First-principles data

With GGA-PBEsol, we obtain for lutetium monogermanide (LuGe) (Cmcm) a resistivity at 300 K of 21.7 μΩ cm. With r2SCAN meta-GGA, we obtain for ε-dititanium nitride (P4_2/mnm) a resistivity at 300 K of 24.0 μΩ cm.